Computed values

## CaFeIrSi2 [I-4m2]
r2SCAN + spin-orbit coupling results
magnetic anisotropy constant: 2.16 MJ/m³
magnetic anisotropy energy: 1.1 meV per magnetic atom

## SrSe2F10 [C2/c, No. 15]
r2SCAN+rVV10 results
bulk over shear modulus: 2.14
longitudinal sound speed: 3.47 km/s
transverse sound speed: 1.86 km/s
mean sound speed: 2.08 km/s
Debye temperature: 264 K
minimum lattice thermal conductivity: 0.72 W/(m K)

## YPt6Cu6 [Immm, No. 71]
DFT (r2SCAN) results
interband ε2 (3 eV): 14
interband ε2 (5 eV): 5.5

## BaCu2O2 [I4_1/amd, No. 141]
DFT (r2SCAN) results
Frohlich coupling (hole): 3.6
Frohlich coupling (electron): 1.7

## ordered Mg0.75Hg0.25Se [Cmmm, No. 65]
SevenNet-l3i5 (machine-learned potential) results
energy of formation: -0.88 eV/atom

## PrCdTl [P6_3/mmc, No. 194]
DFT (r2SCAN) results
unscreened plasma energy of free electrons: 3.42 eV
lowest plasmon: 10.50 eV
sunlight absorbed by an opaque piece: 45 %
daylight through a 10 nm film: 24 %
width of hyperbolic range: 0.00 eV
mean interband ε2 from 800 to 2500 nm: 31

## C10H6Br2 [Pnma, No. 62]
r2SCAN+rVV10 results
electrons per atom (filled shells, C 2p): 3.0
electrons per atom (filled shells, H 1s): 0.6
band centre from the valence band top (filled shells, H 1s): -6.13 eV
electrons per atom (filled shells, Br 4p): 5.0
band centre from the valence band top (filled shells, Br 4p): -3.29 eV

## ScMg8Pt6 [R-3, No. 148]
DFT (r2SCAN) results
wavelength (dip in reflectance): 570 nm
reflectance (dip in reflectance): 51 %

## BaRhGa6 [P4/mmm, No. 123]
DFT (r2SCAN) results
resistivity times mean free path along worst axis: 28.7 ×10⁻¹⁶ Ω m²

## Hg6Cd [R-3, No. 148]
DFT (LDA) results
net moment: 0.00 μB/atom

## Sb2SSeTe [P21/m], +3% biaxial strain in the (010) plane
r2SCAN+D3(BJ) results
lowest optical phonon at the zone centre (negative if imaginary): 31.36 cm⁻¹

## LaCoRhAs2 [P4/nmm, No. 129]
DFT (r2SCAN) results
volume: 17.9 Å³/atom

## FeGa3 [P4_2/mnm, No. 136], in the unit cell of OsGa3
hybrid DFT (HSE06) results
calculated smallest direct gap: 1.338 eV

## Ba2TiSnO6 [Fm-3m]
HSEsol results
calculated smallest direct gap: 4.497 eV

## Hg3HfTe2F6 [P-3m1, No. 164]
r2SCAN+rVV10 shifted to the HSE06 gap results
onset of direct absorption at 1 per μm: 3.54 eV
calculated onset above band gap: 0.23 eV
onset of direct absorption at 10 per μm: 3.63 eV
direct absorption at 589 nm: 0.00 per μm
efficiency of an ideal solar cell 0.5 μm thick by direct absorption: 1.0 %

## CdAu4As2 [R-3m, No. 166]
MGGAC results
density of states within about 0.2 eV of the Fermi level: 0.192 states/eV per atom

## SrAuCd [Pnma]
DFT (r2SCAN) results
states at the Fermi level: 0.51 per eV per atom

## Ti2Pt2Ni2InAl [P-4m2, No. 115], +1% uniaxial strain parallel to [001]
DFT (PBEsol) results
lowest optical phonon at the zone centre (negative if imaginary): 68.99 cm⁻¹

## Ga2SiTe [I-42d, No. 122]
r2SCAN+rVV10 results
nearest neighbours (Ga–Si): 2.39 Å
nearest neighbours (Ga–Te): 2.73 Å

## MnTcCl6 [C2, No. 5]
r2SCAN+U+rVV10 results
mean electron mass: 3.50 m_e

## Tb7Se8 [Fm-3m]
DFT (r2SCAN) results
volume: 25.3 Å³/atom

## AlIn2Se2S2 [C2/m, No. 12]
MACE-MPA-0 (machine-learned potential) results
lowest optical phonon at the zone centre (negative if imaginary): 29.04 cm⁻¹

## FrAg3S2 [P-3m1, No. 164]
PET-MAD-S 1.6 (machine-learned potential) results
remark: doubtful: it relaxed to a cell whose proportions differ from the given one's by over 8%
volume: 32.1 Å³/atom

## InGaSe3 [C2/m, No. 12], free-standing 2D crystal, 1-layer-thick film
HSE06+D3(BJ) results
calculated smallest direct gap: 2.246 eV

## Ca2CePuN4 [P2/m]
DFT (r2SCAN) results
net moment: 0.50 μB/atom

## GaSeF [P2_1/m, No. 11]
SevenNet-0+D3(BJ) (machine-learned potential) results
bulk modulus: 18 GPa

## CaO2 [C2/c, No. 15]
DFT (r2SCAN) results
highest polar longitudinal frequency: 500 cm-1

## Ba2HgS5 [Pnma, No. 62]
r2SCAN+rVV10 results
calculated least direct gap with spin-orbit coupling: 1.89 eV

## Hf2Ti2Se5Te3 [Pm, No. 6], free-standing 2D crystal, 1-layer-thick film
r2SCAN+D3(BJ) results
cleavage energy: 0.35 J/m2

## MgSc2O4 [Fd-3m], (310) surface
DFT (r2SCAN) results
surface energy: 1.60 J/m2

## LaNi2Si2(001) surface [I4/mmm, No. 139], terminated by La over Si
DFT (r2SCAN) results
work function: 2.37 eV

## SmCuTeS [Pbca, No. 61]
DFT (r2SCAN) results
nearest neighbours (Cu–S): 2.29 Å
nearest neighbours (Cu–Te): 2.58 Å
nearest neighbours (Sm–S): 2.82 Å